First-principles data

| Compound | Symmetry | Functional | Remark | Result |
|---|---|---|---|---|
| Cs5RbAu2Br4 | C2 | MACE-MPA-0 (machine-learned potential) | - | volume of the unit cell 1148 Å³; number of atoms in the cell 24; volume per atom 47.83 Å³ |
| SrYAl2 | Amm2 | GGA-PBEsol | - | volume of the unit cell (Z = 2) 214.8 Å³ |
| NaLi2Sr8Cu2Si4Cl5 | R-3m | r2SCAN+rVV10 | - | cell volume (hexagonal axes, 66 atoms) 1689 Å³ |
| Y3As2 | R-3m | HSE | - | unit cell volume (hexagonal axes, Z = 3) 418.9 Å³ |
| SiGe2Sb4 | P21/m | PET-MAD-S 1.6 (machine-learned potential) | - | unit cell volume 467.8 Å³; number of atoms in the cell 14; volume per atom 33.42 Å³ |
| Cs3TaTe4 | I-43m | GGA-PBE | - | cell volume V (Z = 2) 811.5 Å³ |
| LaCr2Si2C | P4/mmm | rMS-RPBEl | - | cell volume (6 atoms) 86.67 Å³ |
| Nb2V2CN3 | Pm | PET-MAD-S 1.6 (machine-learned potential) | - | unit cell volume (Z = 1) 79.25 Å³ |
| HfTaGa6 | P4/mmm | r²SCAN | - | unit cell volume 129.0 Å³; number of atoms in the cell 8; volume per atom 16.13 Å³ |
| ZnSiN2 | R3m | GGA-PBE | - | cell volume (hexagonal axes) 129.4 Å³; number of formula units Z 3; volume per atom 10.78 Å³ |
| ZrGa2Ge | P4/mmm | r²SCAN | - | unit cell volume (Z = 1) 69.91 Å³ |
| orthorhombic BaPuO3 | - | r²SCAN | - | volume of the conventional unit cell 337.0 Å³; number of formula units Z 4 |
| CrPd2 | Fmmm | SevenNet-0 (machine-learned potential) | - | conventional cell volume 169.6 Å³; number of formula units Z 4 |
| DyCoSi4 | Pbam | GGA-PBE | - | unit cell volume 418.6 Å³; number of atoms in the cell 24; volume per atom 17.44 Å³ |
| TaMo | Cmmm | GGA-PBEsol | - | unit-cell volume (Z = 2) 65.43 Å³ |
| Hg5SSe4 | R3m | GGA-PBE | - | unit cell volume (hexagonal axes, 30 atoms) 908.2 Å³ |
| AgAlS2 | P3m1 | PET-OMAD-S (machine-learned potential) | - | unit-cell volume (4 atoms) 71.52 Å³; volume per atom 17.88 Å³ |
| V5Cr4Zn | P4/mmm | r²SCAN | - | unit cell volume (10 atoms) 124.6 Å³ |
| KCON | R-3c | r²SCAN | - | unit cell volume (hexagonal axes, Z = 18) 1020 Å³ |
| NaZnH3 | Pbcm | r²SCAN | - | unit cell volume 228.4 Å³; number of atoms in the cell 20; volume per atom 11.42 Å³ |
| TiSi | P4/mmm | PET-OMat-S (machine-learned potential) | - | volume of the conventional unit cell 28.97 Å³; number of atoms in the cell 2 |
| GaAlAsSb | R3m | PET-MAD-S 1.6+D3(BJ) (machine-learned potential) | - | conventional cell volume (hexagonal axes) 305.1 Å³; number of atoms in the cell 12 |
| low quartz (SiO2) | - | GGA-PBEsol | - | cell volume V 108.0 Å³; number of atoms in the cell 9 |
| Ba2La2O2S3 | C2/m | LDA | - | unit cell volume 436.6 Å³; number of atoms in the cell 18; volume per atom 24.25 Å³ |
| Pb4ZnCdSn2Te8 | I4/mmm | r²SCAN | - | cell volume 1040 Å³; number of formula units Z 2 |
| Ca2GaN | P21/m | r²SCAN | - | unit cell volume (Z = 2) 176.2 Å³ |
| CaCdP2O7 | P-1 | r²SCAN | - | cell volume (Z = 2) 267.7 Å³ |
| KRbI2BrCl | P1 | HISS | - | unit cell volume (12 atoms) 511.2 Å³ |
| YRu2Ga2B | P4/mmm | r²SCAN | - | unit-cell volume (Z = 1) 93.55 Å³ |
| NaSr2Ni3 | P63/mmc | r²SCAN | - | unit cell volume 337.2 Å³; number of atoms in the cell 12 |
| Fe2Rh | Fd-3m | HSE | doubtful | conventional cell volume (24 atoms) 315.9 Å³ |
| BeMg2TeSeS | Cm | r²SCAN | - | volume of the unit cell 575.4 Å³; number of formula units Z 4; volume per atom 23.97 Å³ |